Simulation summary

| compound | space group | functional | result |
|---|---|---|---|
| IrK2Rb3O6 | No. 12 | r2SCAN meta-GGA | average partial charge on rubidium by Bader partitioning 0.83 e; average partial charge on potassium by Bader partitioning 0.83 e; average partial charge on iridium by Bader partitioning 2.38 e; average partial charge on oxygen by Bader partitioning -1.09 e |
| Sc2Zr5O13 | R3 | r2SCAN meta-GGA | mean Bader atomic volume of scandium 8.4 Å³; mean Bader atomic volume of zirconium 9.9 Å³; mean Bader atomic volume of oxygen 12.5 Å³ |
| PtGe | No. 194 | r2SCAN meta-GGA | main component Vzz of the EFG tensor at Ge 2.83 ×10²¹ V/m²; EFG asymmetry parameter η at the Ge site 0.00; Ge NQCC (absolute value) 13.4 MHz; highest Ge NQR frequency 2.24 MHz |
| Cd0.4375Mg0.5625S0.5Se0.5/Zn0.25Cd0.1875Mg0.5625Se on InP(001) | - | HSE06 + SOC | CBO (Zn0.25Cd0.1875Mg0.5625Se − Cd0.4375Mg0.5625S0.5Se0.5) 0.186 eV; VBO (Cd0.4375Mg0.5625S0.5Se0.5 − Zn0.25Cd0.1875Mg0.5625Se) -0.242 eV; calculated energy gap of Cd0.4375Mg0.5625S0.5Se0.5 2.753 eV; calculated energy gap of Zn0.25Cd0.1875Mg0.5625Se 2.698 eV |